Computed values

Within r²SCAN, TmCoSi (Pnma) is found to have a field gradient Vzz (Co) of 4.87 ×10²¹ V/m², a field gradient's asymmetry (Co) of 0.93, a quadrupole coupling size (Co) of 49.5 MHz, a highest NQR line (Co) of 9.62 MHz, a field gradient Vzz (Si) of 1.48 ×10²¹ V/m² and a field gradient's asymmetry (Si) of 0.68.

PtSi (Cmcm) was studied in r²SCAN, where its reflectance (450 nm) equals 49 %, its reflectance (550 nm) equals 45 %, its reflectance (633 nm) equals 44 % and its reflectance (650 nm) equals 44 %.

P-3m1 PtSe2(0001) on P63/mmc LiNbO2(0001) was studied in r2SCAN+rVV10 (remark: this method failed a lab check: work of separation), where its work of separation equals 0.74 J/m².

Within r2SCAN and r2SCAN+rVV10, La3CuSnSe7 (P63) (remark: signs depend on the cell's orientation) is found to have an electrons' part of the Pockels coefficient (r51) of -1.09 pm/V, an electrons' part of the Pockels coefficient (r13) of -1.06 pm/V, an electrons' part of the Pockels coefficient (r41) of 0.00 pm/V and an electrons' part of the Pockels coefficient (r33) of 0.83 pm/V.

Within r²SCAN, Sb-121 Mossbauer data on NiPd2Sb4 (C2/m) is found to have a mean isomer shift against InSb of -0.96 mm/s.

Rb4Ac3PuO8 (R-3m) was studied in r²SCAN, where its energy above hull equals 23 meV/atom, its cohesive energy equals 5.19 eV/atom, its density equals 7.01 g/cm³ and its formation energy with spin-orbit coupling equals -2.711 eV/atom.

the HfSSe/tungsten ditelluride vdW heterojunction was studied in r2SCAN+rVV10 with HSE06 band edges (remark: unreliable, as it has next to no gap; this method failed a lab check: barrier for holes), where its hole barrier from the lower sheet into the upper equals 1.372 eV.

Within r²SCAN, D023 HfAl3 (I4/mmm) is found to have a highest phonon energy of 46 meV.

WBO4 (I4_1/a) was studied in r2SCAN+U, where its shear modulus equals 186 GPa and its Young's modulus equals 477 GPa.

Within HSE06+SOC, conduction electrons in ordered CuGa0.5Al0.5SeS (C2) is found to have a Seebeck coefficient at 600 K (doping 1e+18 per cm³) of -375 μV/K, a Seebeck coefficient at 600 K (doping 1e+19 per cm³) of -189 μV/K and a Seebeck coefficient at 600 K (doping 1e+20 per cm³) of -64 μV/K.

Mn2Ir6B (Fm-3m) was studied in r²SCAN, where its mean Bader charge (Mn) equals 1.07 e, its mean Bader charge (Ir) equals -0.41 e and its mean Bader charge (B) equals 0.30 e.

Within r2SCAN+rVV10 with HSE06 band edges, the corundum-type gallium oxide (0001)–iridium(001) interface is found to have an electron barrier of 2.21 eV. In experiments on Ir on Ga2O3 (β), the Schottky barrier for electrons is 1.29 eV (n-type, e-beam evaporated contact, ideality factor 1.45, I-V).